{"formula": "RuPt2Li", "sg": "P4/mmm", "xc": "DFT (PBEsol)", "density of states within about 0.2 eV of the Fermi level [states/eV per atom]": 0.904, "mean Fermi velocity [10⁵ m/s]": 3.922, "shear modulus (Hill average) [GPa]": 93.83, "Young's modulus (Hill average) [GPa]": 229.7, "elastic constant C11 [GPa]": 411.9, "elastic constant C12 [GPa]": 54.81}
{"formula": "Ga4SnO7", "sg": "Pmn2_1", "xc": "DFT (r2SCAN)", "energy above hull [meV/atom]": 95, "cohesive energy [eV/atom]": 4.75, "density [g/cm³]": 4.84, "formation energy with spin-orbit coupling [eV/atom]": -1.875}
{"formula": "MgSiAsP", "sg": "I2_12_12_1", "case": "T = 600 K", "xc": "DFT (r2SCAN)", "frequency below which heat is carried (50%) [cm-1]": 53, "frequency below which heat is carried (90%) [cm-1]": 142}
{"formula": "HgCN2", "sg": "P21/c", "xc": "r2SCAN+rVV10", "energy of formation [eV per atom]": 0.40, "expt.": "HgCN2 (phase not stated): formation enthalpy = 276 kJ/mol (298 K)"}
{"formula": "AgCr2S4", "sg": "Fd-3m", "xc": "DFT (r2SCAN)", "rms displacement along one axis at 298 K (Ag) [Å]": 0.107, "rms displacement along one axis at 298 K (Cr) [Å]": 0.093, "rms displacement along one axis at 298 K (S) [Å]": 0.093}
{"formula": "Al5N2P2Sb", "sg": "R3m", "case": "with the lattice vectors of Ga5N2P2Sb", "xc": "DFT (PBEsol)", "remark": "without LO-TO splitting", "top optical phonon [cm⁻¹]": 695}
{"formula": "Cu2HgSnS2Se2", "sg": "P1", "case": "pressure: 1 GPa", "xc": "DFT (PBEsol)", "reflectance at 589 nm [%]": 33.34, "refractive index at 589 nm": 3.174, "extinction coefficient at 589 nm": 1.274, "refractive index at 193 nm": 1.980, "extinction coefficient at 193 nm": 1.861}
{"formula": "ZrGaInAl", "sg": "Pmmm", "xc": "PET-MAD-S 1.6 (machine-learned potential)", "remark": "doubtful: it relaxed to a cell whose proportions differ from the given one's by over 8%", "energy of formation [eV per atom]": -0.40}
{"formula": "SrPd2Al", "sg": "Pmmn", "xc": "DFT (r2SCAN)", "plasma energy [eV]": 4.6, "root mean square Fermi speed [×10⁶ m/s]": 0.74, "coupling weighted logarithmic mean phonon energy [meV]": 14, "coupling weighted root mean square phonon energy [meV]": 20, "lambda times mean square phonon energy [meV²]": 79, "phonon energy below which half of lambda lies [meV]": 12}
{"formula": "MgNiAl9", "sg": "P63/mmc", "xc": "DFT (r2SCAN)", "states at the Fermi level [per eV per atom]": 0.30}
{"formula": "GdThB8", "sg": "Cmmm", "xc": "DFT (r2SCAN)", "net moment [μB per atom]": 0.00}
{"formula": "EuCu4As2", "sg": "R-3m", "xc": "DFT (r2SCAN)", "shear modulus [GPa]": 23.2, "Young's modulus [GPa]": 64.3, "Poisson ratio": 0.38, "density [g/cm³]": 8.14, "hydrostatic bulk modulus [GPa]": 89.8, "universal anisotropy index": 44}